RaSr4Ti5O15 (radium strontium titanium oxide) (space group P4/mmm) | HSE06 | calculated E_g (with SOC): 3.17 eV
Y8SiTe3S3 (space group R-3m) | HSE06 | calculated E_g (with SOC): 0.00 eV
BiMgAuTe3 (bismuth magnesium gold telluride) (space group P21/m) | HSE06 | calculated E_g (with SOC): 0.00 eV
Ca0.369Ba0.631O (space group No. 225), random solid solution | HSE06 | calculated E_g (with SOC): 3.77 eV
Sc3ZrC2Sb2 (space group P3m1) | r2SCAN | calculated E_g (with SOC): 0.00 eV
CoAm2O4 (space group P-1) | r²SCAN+U | calculated E_g (with SOC): 0.00 eV
ScHfPtCu intermetallic (space group F-43m) | r2SCAN | calculated E_g (with SOC): 0.00 eV
HgMgTe (Hg fraction 0.371) (space group F-43m), configurationally random alloy | HSE06 | calculated E_g (with SOC): 1.55 eV | calculated E_g bowing factor: 1.10 eV
TiAu2 (space group I4/mmm) | r2SCAN | calculated E_g (with SOC): 0.00 eV
chalcopyrite LiGaTe2, temperature: 600, carriers: electrons, doping: 19 | r²SCAN's bands with HSE06's correction to the gap (with spin-orbit coupling) | calculated E_g (with SOC): 2.28 eV; vs experimental value: LiGaTe2 (chalcopyrite, I-42d): band gap 2.31 eV
SnBi intermetallic (space group Imm2) | r²SCAN+rVV10 | calculated E_g (with SOC): 0.00 eV
La3Au7Si4 (lanthanum gold silicide) (space group C2/m) | r2SCAN | calculated E_g (with SOC): 0.00 eV
La2Pt4AsP3 (space group P-4m2) | r2SCAN | calculated E_g (with SOC): 0.00 eV
CaIrPt (space group Imma) | r2SCAN | calculated E_g (with SOC): 0.00 eV
La4BiNS2 (space group Cmcm) | r²SCAN+rVV10 | calculated E_g (with SOC): 0.00 eV
BaNdEuNbO6 (space group P-1) | HSE06 (remark: 4f levels left out) | calculated E_g (with SOC): 1.49 eV
YAu2ZnGa intermetallic (space group I-4m2) | r2SCAN | calculated E_g (with SOC): 0.00 eV
BaPdScTe3 (barium palladium scandium telluride) (space group P21/m) | HSE06 | calculated E_g (with SOC): 0.00 eV
WRh2Cu intermetallic (space group Pmmn) | r2SCAN | calculated E_g (with SOC): 0.00 eV
IrI2F2 (space group Cmmm) | r²SCAN+rVV10 | calculated E_g (with SOC): 0.00 eV
SbTe2 (space group Cmce) | HSE06 | calculated E_g (with SOC): 0.00 eV
Ag2FeTeO6 (space group R-3) | r²SCAN+U | calculated E_g (with SOC): 0.00 eV
HfTi3C2Se2 (space group P3m1) | r2SCAN | calculated E_g (with SOC): 0.00 eV
Ca8PtAg2 intermetallic (space group Cm) | r2SCAN | calculated E_g (with SOC): 0.00 eV